First-principles data

Calculations on the In-Al pair (In(Hf)–Al(Hf)) in monoclinic hafnia with DFT (r2SCAN) (remark: the host may rearrange around Al_Hf–In_Hf(0)) yield a binding energy (positive means attraction) for (Al(Hf)–In(Hf)) (q = 0) formed from Al(Hf) (q = 0) + In(Hf) (q = 0) of 1.18 eV.